Calculated properties

- Ba2AuO2F in No. 166: HSE incompressibility 46 GPa
- V3MnPd12 in No. 123: r²SCAN incompressibility 176 GPa
- Cs2SeCl4Br2 in No. 139: HISS incompressibility 10 GPa
- C9H11ClN2O in P-1: r2SCAN+rVV10 incompressibility 14 GPa
- MgSn2Sb2 in Cmc21: r2SCAN+rVV10 incompressibility 36 GPa
- SnP2S6 in R3: r2SCAN+rVV10 incompressibility 25 GPa
- ErAl2Si2 in No. 164: r²SCAN incompressibility 86 GPa
- Sc5Ir4Zn in P4/mmm: r²SCAN incompressibility 148 GPa
- Pd3ZnB in No. 9: r²SCAN incompressibility 152 GPa
- Mg2CuAu4In in No. 166: r²SCAN incompressibility 107 GPa
- Y3Au2Al3 in P-62m: r²SCAN incompressibility 84 GPa
- gamma-Ti3O5: r2SCAN+U incompressibility 191 GPa
- RbRhTe2 in No. 160: GGA-PBEsol incompressibility 45 GPa
- GdSnN in No. 129: r²SCAN incompressibility 43 GPa
- TaWMoAs3 in R3: PET-OMat-S (machine-learned potential) incompressibility 184 GPa
- Ba2Cd2Au4LiZn in No. 21: PET-MAD-S 1.6 (machine-learned potential) incompressibility 54 GPa
- monoclinic vaterite (CaCO3) in No. 15: r²SCAN incompressibility 72 GPa; vs measured: CaCO3 (calcite, R-3c): bulk modulus = 76.8 GPa (isotropic polycrystal average)
- Lu2Pd2In in No. 127: r²SCAN incompressibility 101 GPa
- PbGeSeO6 in No. 149: r²SCAN incompressibility 125 GPa
- C16H12CoN2O6 in No. 14: r2SCAN+rVV10 incompressibility 24 GPa
- NaTl3Cu4Te2O12 in No. 12: r²SCAN incompressibility 68 GPa
- NiV11O18 in No. 1: r²SCAN incompressibility 227 GPa
- NbMo5Si2 in No. 115: r²SCAN incompressibility 252 GPa
- ScPdAg in No. 63: r²SCAN incompressibility 112 GPa
- TiTaMo in No. 12: r2SCAN+rVV10 incompressibility 193 GPa
- ScAgIn in No. 189: r²SCAN incompressibility 86 GPa
- TiTaCu2Si4 in No. 99: r²SCAN incompressibility 162 GPa
- ordered Hf0.5Zr0.5Cu in No. 123: r²SCAN incompressibility 129 GPa
- MgY3GaSi in No. 139: HSE incompressibility 60 GPa
- InSb2S4F in No. 12: SevenNet-0+D3(BJ) (machine-learned potential) incompressibility 39 GPa
- Ru4PtGa5 in No. 123: GGA-PBEsol incompressibility 221 GPa
- Sr2YAlTe5 in No. 36: r2SCAN+rVV10 incompressibility 35 GPa